According to AM05, AlInSSe2 in Cc has a unit-cell volume (20 atoms) of 531.6 Å³ and a volume per atom of 26.58 Å³.
At the OFR2 level, Ca2MgSbAs in Cmc21 shows a unit-cell volume of 527.1 Å³ and a number of formula units Z of 4.
At the MACE-MPA-0 (machine-learned potential) level, the potassium lanthanum hafnium oxide KLaHf2O6 in Amm2 shows a unit-cell volume of 282.2 Å³, a number of formula units Z of 2 and a volume per atom of 14.11 Å³.
According to DFT-r2SCAN, the lithium rhenium oxide LiReO4 in I41/a has a unit-cell volume of 308.6 Å³, a number of formula units Z of 4 and a volume per atom of 12.86 Å³.